Calculated properties

* TeS7Cl2 (Pnma, #62): r²SCAN+rVV10 cell volume (Z = 4) 1052 Å³
* Ge2InSbTe5 (Cm, #8): MACE-MPA-0 (machine-learned potential) volume of the conventional unit cell 587.3 Å³, number of atoms in the cell 18
* Mo6RuCo (Pm-3, #200): PET-OMat-S (machine-learned potential) cell volume 119.6 Å³, number of atoms in the cell 8
* TaGaAs (P4/nmm, #129): PET-OMat-S (machine-learned potential) cell volume V 103.7 Å³, number of atoms in the cell 6
* RuSe4 (C2/m, #12): r²SCAN+rVV10 volume of the conventional unit cell 212.4 Å³, number of formula units Z 2, volume per atom 21.24 Å³
* BeZn3SeTe2S (Pmm2): PET-MAD-S 1.6+D3(BJ) (machine-learned potential) conventional cell volume 182.5 Å³, number of formula units Z 1
* InGa5TeSe5 (Cm, #8): rev-vdW-DF2 volume of the conventional unit cell (24 atoms) 644.0 Å³
* Hg3Ga3Te2SeI3 (P31m, #157): HSE06+D3 unit cell volume (Z = 1) 392.8 Å³, volume per atom 32.74 Å³
* full-Heusler Sr2AuBi: PET-OMat-S (machine-learned potential) conventional cell volume (Z = 4) 516.7 Å³
* MnFe2 (Fmmm, #69): SevenNet-0 (machine-learned potential) (remark: doubtful: it relaxed to a cell whose proportions differ from the given one's by over 8%) volume of the unit cell 132.9 Å³, number of formula units Z 4, volume per atom 11.07 Å³
* Cr2F5 (C2/c, #15): DFT-PBE volume of the conventional unit cell (Z = 4) 367.0 Å³
* rhombohedral AgBiSe2 (R-3m, #166): PET-OMat-S (machine-learned potential) unit cell volume (hexagonal axes, 12 atoms) 303.0 Å³
* calcio-olivine (Ca2SiO4): DFT-r2SCAN volume of the conventional unit cell (Z = 4) 383.8 Å³
* ScGe (Cmcm, #63): DFT (LDA) volume of the unit cell 144.0 Å³, number of formula units Z 4
* Ga4SbAs3 (P-43m): DFT-r2SCAN conventional cell volume 193.8 Å³, number of formula units Z 1
* La2OsPd (Amm2, #38): DFT-HSE06 volume of the unit cell (8 atoms) 192.8 Å³
* Y3GeN (Pm-3m, #221): PET-OMat-S (machine-learned potential) unit-cell volume 104.8 Å³, number of formula units Z 1, volume per atom 20.97 Å³
* MoWRh2Co4 (Amm2): DFT-PBEsol cell volume V 194.1 Å³, number of formula units Z 2, volume per atom 12.13 Å³
* Na2AgP (Cmcm, #63): DFT-r2SCAN unit cell volume 343.4 Å³, number of formula units Z 4, volume per atom 21.46 Å³
* SrAl2O(BO3)2 (R32, #155): PBE0 unit cell volume (hexagonal axes) 502.2 Å³, number of formula units Z 3
* CsAu2 (P6/mmm, #191): PBE+D3 volume of the unit cell 100.9 Å³, number of formula units Z 1
* GeSn2SiO8 (P2/m, #10): SevenNet-l3i5+D3(BJ) (machine-learned potential) cell volume V 125.8 Å³, number of formula units Z 1
* TaNb2VO8 (C222, #21): DFT-PBEsol unit cell volume 288.7 Å³, number of atoms in the cell 24, volume per atom 12.03 Å³
* Ta2V2CN3 (P3m1): DFT-r2SCAN cell volume 79.00 Å³, number of atoms in the cell 8